Q: What does DFT (r2SCAN) give for the 119Sn Mössbauer parameters of ScCu2Sn2 (I4/mmm, no. 139)?
A: The δ(Sn) relative to CaSnO3 or SnO2 is 1.65 mm/s, the Sn quadrupole splitting is -0.60 mm/s, the tin electric field gradient (V_zz) is 7.25 ×10²¹ V/m² and the Sn quadrupolar asymmetry parameter η_Q is 0.00.

Q: What does DFT (PBEsol) give for BaCuAs (P6_3/mmc, no. 194)?
A: The heat of formation is -0.78 eV per atom.

Q: What does DFT (r2SCAN) give for Y4IrAl3 (Pmm2, no. 25)?
A: The unscreened plasma frequency is 2.99 eV, the Fermi-surface rms average of v_F is 3.36 ×10⁵ m/s, the ρ_0λ product is 19.6 ×10⁻¹⁶ Ω m², the minimum plasma energy ħω_p is 1.53 eV, the largest principal value of ω_p is 3.96 eV and the figure of merit ρλ along the optimal transport axis is 11.6 ×10⁻¹⁶ Ω m².

Q: What does DFT (r2SCAN) give for ordered Hf0.5Ti0.5O2 (P-1, no. 2)?
A: The electron effective mass at 15° from the normal to the ac plane is 4.9 m0, the electron effective mass at 44° from the normal to the ab plane is 6.4 m0 and the electron effective mass m_e* at 43° from a is 11 m0.

Q: What does DFT (r2SCAN) give for NaLi3TiS4 (P-43m)?
A: The heat of formation is -1.52 eV per atom.

Q: What does DFT (r2SCAN) give for Sc2Zr2Ir3 (R-3m)?
A: The NN Zr–Ir separation is 2.74 angstrom and the NN Sc–Ir separation is 2.77 angstrom.

Q: What does DFT (r2SCAN) give for a neutral vacancy on the Si sublattice (VSi) (site 2 of 3) in Sc2IrPd3Si4 (P-4m2, no. 115) (calculated in a cell of 40 atoms)?
A: The density of states within about 0.4 eV of the Fermi energy is 0.428 states/eV per atom.

Task: estimate the DFT (r2SCAN) result for Ta2Co2GaSb (I-42d).
Answer: average phonon frequency of the Ta atoms 144 cm-1, average phonon frequency of the Co atoms 253 cm-1, average phonon frequency of the Ga atoms 188 cm-1 and average phonon frequency of the Sb atoms 180 cm-1

Q: What does DFT (r2SCAN) give for Ti9GaAl2 (P4/mmm, no. 123)?
A: The largest spin magnetic moment in an atom-centered sphere is 0.45 μB, the average spin splitting in the highest 1 eV of occupied states is 0.023 eV, the average spin splitting in the lowest 1 eV of unoccupied states is 0.021 eV, the maximal spin polarization P of the charge current is 9 % and the energy change from the most favourable altermagnetic order to the most favourable competing order is -4.2 meV per magnetic atom.

Q: What does DFT (r2SCAN) give for Ba6Sr2Ni (Fm-3m, no. 225)?
A: The NN Ba–Ni separation is 3.08 angstrom and the NN Ba–Sr separation is 4.50 angstrom.

Task: estimate the r2SCAN+rVV10 shifted to the HSE06 gap result for Li3Sr2USe6 (C2/m, no. 12).
Answer: long-wavelength refractive index 2.39, optical permittivity ε_opt 5.72, refractive index at 589 nm 2.65, Δn (long-wavelength limit) 0.007, optical anisotropy Δn (589 nm) 0.042 and E_onset (direct absorption, α = 1/μm) 2.46 eV

Q: What does DFT (r2SCAN) give for CeTl2Sn (P4/mmm)?
A: The Re(ε) at 633 nm is -14 and the imaginary dielectric function ε_2(633 nm) is 21.

Q: What does PET-MAD-S 1.6 (machine-learned potential) give for InAl3N2As2 (P3m1, no. 156) (P = 5 GPa)?
A: The minimum optical phonon frequency ω_min at the Γ point (imaginary modes negative) is 56.62 cm-1.

Q: What does DFT (r2SCAN) give for an electron trapped by its own lattice distortion in CaGeO3 (I4_1/a, no. 88)?
A: The polaron binding energy is 0.09 eV, the E_c − E_t is 1.53 eV and the lattice distortion energy is 1.44 eV.

Task: estimate the DFT (r2SCAN) result for Ca2Pt2Au (Immm).
Answer: second-order elastic constant C11 171 GPa, second-order elastic constant C12 113 GPa, second-order elastic constant C13 46.3 GPa, second-order elastic constant C22 157 GPa, second-order elastic constant C23 56.0 GPa and second-order elastic constant C33 126 GPa

Q: What does DFT (r2SCAN) give for Ca2Pt4AgSn3 (P-4m2, no. 115)?
A: The calcium electric field gradient (V_zz) is 1.92 ×10²¹ V/m², the Ca quadrupolar asymmetry parameter η_Q is 0.13, the Ca quadrupolar coupling constant C_Q (absolute value) is 1.89 MHz, the maximum calcium nuclear quadrupole resonance (NQR) frequency is 0.405 MHz and the Ag quadrupolar asymmetry parameter η_Q is 0.00.

Q: What does DFT (r2SCAN) give for CaRhGe2 (Cmcm, no. 63)?
A: The ε″ (interband, 0.5 eV) is 43, the ε″ (interband, 0.75 eV) is 28, the ε″ (interband, 1 eV) is 30, the ε″ (interband, 1.25 eV) is 22, the ε″ (interband, 1.5 eV) is 15 and the ε″ (interband, 2 eV) is 13.

Q: What does HSE06+SOC give for electrons as charge carriers in GaAsO4 (C222_1, no. 20)?
A: The largest ratio of power factor to scattering time at 300 K is 2.8 ×10¹⁰ W/(m K² s), the largest ratio of power factor to scattering time at 600 K is 7.8 ×10¹⁰ W/(m K² s) and the largest ratio of power factor to scattering time at 900 K is 14 ×10¹⁰ W/(m K² s).

Task: estimate the HSE06+SOC result for Sn4SeS3 (Pm).
Answer: intrinsic Seebeck coefficient at 600 K -276 μV K⁻¹ and intrinsic Seebeck coefficient at 900 K -198 μV K⁻¹

Task: estimate the DFT (r2SCAN) result for MnPd15Au4 (P4/mmm, no. 123).
Answer: ⟨V_Bader⟩(Mn) 10.8 Å^3, ⟨V_Bader⟩(Pd) 15.3 Å^3 and ⟨V_Bader⟩(Au) 17.2 Å^3

Q: What does r2SCAN+SOC give for FeNi2Al4 (R-3m, no. 166)?
A: The m_L(Ni) with spins along the a direction is 0.001 μB and the orbital magnetic moment of nickel with spins along [0.50 1 0.26] is 0.002 μB.

Q: What does Boltzmann equation in PET-MAD, on a structure that the potential relaxed and DFT didn't, with Ga's mass set to 50.9 give for ordered In1.5Ga0.5O3 (Ia-3, no. 206) (temperature: 300, grain: 20, mass of: Ga, mass: 50.9)?
A: The average lattice thermal conductivity at 300 K from the Boltzmann transport equation (machine-learned potential, mass of one element changed) is 7.70 W/(m·K), the phonon thermal conductivity κ_ph in the best heat-conducting direction at 300 K with the mass of one atomic species altered (Boltzmann transport, machine learning interatomic potential) is 7.70 W/(m·K), the Boltzmann-transport lattice thermal conductivity κ_l along the poorest-conducting direction at 300 K from a machine-learned force field after mass substitution on one element is 7.70 W/(m·K), the κ_lat anisotropy (max/min) at 300 K from the phonon BTE using an ML potential, with mass substitution on one element is 1.00, the average isotopically pure lattice thermal conductivity at 300 K (BTE, machine-learning potential, atomic mass of one element changed) is 7.70 W/(m·K) and the average phonon linewidth-to-frequency ratio at 300 K from the Boltzmann transport equation using a machine-learned potential with the mass of one element altered is 2.25 %.

Q: What does r2SCAN with HSE06 band edges give for a Fe-on-Bi substitution (FeBi) in epsilon-Bi2O3 (Pccn, no. 56) (growth conditions most conducive to defect formation)?
A: The E_f(q = 0, E_F = E_VBM) is 1.57 eV and the E_f(q = -1, E_F = E_VBM) is 3.83 eV.

Task: estimate the DFT (r2SCAN) result for Li3Pt2In3 (R3m).
Answer: ⟨V_Bader⟩(Li) 3.6 Å^3, ⟨V_Bader⟩(Pt) 29.6 Å^3 and ⟨V_Bader⟩(In) 21.5 Å^3